| Crystal | Space group | Method | Remark | Result |
|---|---|---|---|---|
| Ba2SrCaS4 | Cmmm | r²SCAN | - | unit-cell volume 473.5 Å³; number of formula units Z 2; volume per atom 29.60 Å³ |
| Nd₂InAl | No. 123 | HSE06 | doubtful: the cell isn't fully relaxed | unit-cell volume (4 atoms) 118.3 Å³; volume per atom 29.56 Å³ |
| LiSe₈ | No. 8 | GGA-PBEsol | - | unit-cell volume 485.2 Å³; number of atoms in the cell 18 |
| MoSiC₂ | No. 160 | r2SCAN+SOC | - | unit-cell volume (hexagonal axes) 139.3 Å³; number of atoms in the cell 12 |
| Cu₂Nb₃S₆ | No. 156 | r2SCAN+rVV10 | - | unit-cell volume (22 atoms) 380.2 Å³ |
| In₄PAs₂Sb | No. 38 | GGA-PBE | - | unit-cell volume 974.4 Å³; number of formula units Z 4; volume per atom 30.45 Å³ |
| Zr₃PS₄ | No. 166 | r²SCAN | - | unit-cell volume (hexagonal axes, 48 atoms) 1087 Å³ |
| C15 NbCr2 | Fd-3m | MACE-MPA-0 (a learned potential that was trained on PBE), at its own relaxed structure and not DFT's | - | unit-cell volume (Z = 8) 337.9 Å³ |
| YReFe2B2 | R-3m | r²SCAN | - | unit-cell volume (hexagonal axes, Z = 9) 668.5 Å³ |
| Ho2Si2O7 | P21/c | r²SCAN | - | unit-cell volume (44 atoms) 497.2 Å³ |
| B2 CoGa | No. 221 | LDA | - | unit-cell volume (Z = 1) 22.38 Å³ |
| Ti₃Mo₅ | No. 123 | HSE12s | - | unit-cell volume 123.8 Å³; number of formula units Z 1 |
| Cu₂SiS₃ | No. 36 | r²SCAN | - | unit-cell volume (24 atoms) 418.8 Å³; volume per atom 17.45 Å³ |
| IrAgCuGa | No. 216 | optB88-vdW | - | unit-cell volume 236.2 Å³; number of formula units Z 4 |
| K₂SnCl₂I₄ | No. 12 | rev-vdW-DF2 | - | unit-cell volume (Z = 2) 666.6 Å³ |
| D03 Mn₃Ga | No. 225 | HSE12s | not the ground state; doubtful | unit-cell volume (16 atoms) 280.9 Å³ |
| Li₂Pt₃O₇ | No. 12 | r²SCAN | - | unit-cell volume (Z = 4) 536.2 Å³ |
| Ag2GaBS4 | I-4 | r²SCAN | - | unit-cell volume (16 atoms) 300.5 Å³ |
| Ti3MoSi3Ge | Pm | GGA-PBE | - | unit-cell volume 120.4 Å³; number of atoms in the cell 8 |
| MnFeCr₄S₈ | No. 216 | GGA-PBEsol | not the ground state | unit-cell volume 963.3 Å³; number of formula units Z 4; volume per atom 17.20 Å³ |
| Ge₂CO₂ | No. 119 | PBE+D3 | - | unit-cell volume (10 atoms) 124.3 Å³ |
| K₄CrAgAs₃ | No. 11 | r²SCAN | - | unit-cell volume 558.7 Å³; number of formula units Z 2 |
| CuPt₃CrS₅ | No. 44 | r2SCAN+rVV10 | - | unit-cell volume (Z = 2) 368.6 Å³ |
| Mg₃Cu₄Al | No. 123 | r²SCAN | - | unit-cell volume (8 atoms) 116.3 Å³ |